Calculated properties

When SrZnSbF [P4/nmm, no. 129] (at 300 kelvin) is calculated with DFT (r2SCAN) (remark: These force constants put the top of the spectrum at 290 cm⁻¹, where frozen waves give 316, so the fit is doubtful), the lattice thermal conductivity is 2.5 W/m-K, the lattice thermal conductivity κ<sub>pure</sub> of isotopically pure material is 2.5 W/m-K, the phonon thermal conductivity for a grain size of 100 nm is 1.9 W/m-K, the lattice thermal diffusivity is 1.4 mm²/s, the volumetric heat capacity at constant volume is 1.81 MJ/(m³ K) and the anharmonic phonon line width in % of frequency (heat-capacity-weighted average) is 3.1. We ran DFT (r2SCAN) on orthorhombic Cu2GeSe3 [Imm2] (-1% biaxial strain in the (010) plane) (remark: without LO-TO splitting) and found that its maximum zone-center phonon frequency (no LO-TO splitting) is 272 cm-1. When C12H8CoN2O6 [C2/c] is calculated with r²SCAN+rVV10, the number of 2p electrons per nitrogen atom in filled states is 2.2, the occupied N 2p band center relative to the valence band maximum is -7.70 eV, the number of 1s electrons per hydrogen atom in filled states is 0.6, the occupied H 1s band center relative to the valence band maximum is -7.24 eV, the number of 3d electrons per cobalt atom in filled states is 7.2 and the occupied Co 3d band center relative to the valence band maximum is -1.72 eV. We ran PET-OMat-S (machine-learned potential) on La<sub>2</sub>YO<sub>2</sub> [I4/mmm, no. 139] and found that its VRH shear modulus G is 21.94 GPa, its VRH Young's modulus is 53.55 GPa, its single-crystal elastic constant C11 is 80.28 GPa, its single-crystal elastic constant C12 is 20.04 GPa, its single-crystal elastic constant C13 is 16.35 GPa and its single-crystal elastic constant C33 is 39.15 GPa. When a neutral Zn vacancy (VZn) in LN-type ZnSnO<sub>3</sub> (in the zinc-rich limit) is calculated with DFT (r2SCAN), the ΔE<sub>f</sub> without atomic relaxation is 7.11 eV and the net magnetic moment change Δμ is 2 μB. We ran DFT (r2SCAN) on the (100) surface of In4PAs2Sb [I-42m] (15.4 Å film) and found that its mean NN distance is 2.627 Å, its film thickness t from the outermost nuclear positions is 12.80 Å and its shortest nearest-neighbor distance is 2.546 Å. We ran DFT (PBEsol) on ScPt<sub>2</sub>Cd [P4/mmm, no. 123] (at 5 GPa) and found that its near-Fermi-level density of states (DOS, window half-width ≈ 0.2 eV) is 0.271 states/eV per atom and its Fermi-surface average of v<sub>F</sub> is 7.804 10⁵ m/s. When Rb<sub>3</sub>Mn<sub>2</sub>Br<sub>7</sub> [I4/mmm, no. 139] is calculated with r²SCAN+U+rVV10, the average atomic basin volume of rubidium from Bader analysis is 29.3 Å^3, the average atomic basin volume of manganese from Bader analysis is 12.0 Å^3 and the average atomic basin volume of bromine from Bader analysis is 38.3 Å^3. When La<sub>2</sub>Ag<sub>3</sub>Au<sub>2</sub> [C2/m, no. 12] is calculated with DFT (r2SCAN), the L* is 77, the CIELAB a* is 1, the colour coordinate b* is 3 and the CIE 1976 a,b chroma is 3. When hole transport in Ba<sub>3</sub>Sc<sub>2</sub>WO<sub>9</sub> [P-3m1, no. 164] is calculated with r²SCAN + SOC, the Seebeck coefficient at 900 K and a carrier concentration of 1e+18 cm⁻³ is 848 μV K⁻¹, the Seebeck coefficient at 900 K and a carrier concentration of 1e+19 cm⁻³ is 650 μV K⁻¹, the Seebeck coefficient at 900 K and a carrier concentration of 1e+20 cm⁻³ is 452 μV K⁻¹ and the Seebeck coefficient at 900 K and a carrier concentration of 1e+21 cm⁻³ is 255 μV K⁻¹. When P6/mmm YSi2(10-10) on Pm-3m RuAl(110), fit 3 is calculated with r²SCAN+rVV10, the work of separation is 3.54 J/m², the shortest nearest-neighbor distance across the interface is 2.29 Å and the ΔΦ (YSi<sub>2</sub> relative to RuAl) is -0.176 eV. When Im-3m Nb(100) on Pbam Ca2SnO4(101) is calculated with r²SCAN+rVV10 with HSE06 band edges (remark: this method failed a lab check: a barrier's change between two metals on one substrate), the electron Schottky barrier is 0.738 eV and the hole Schottky barrier is 3.74 eV.